r2SCAN+U gives GaHfMoO6 (P42nm, no. 102) a ΔHf of -2.62 eV atom⁻¹.

r²SCAN gives a vacancy of Ge next to interstitial H in rutile GeO2 (P42/mnm) (remark: the host may rearrange around v_Ge–H_i(0); v_Ge–H_i can rearrange into a lower defect) a metastable ε(0/−) − Ev of 0.27 eV.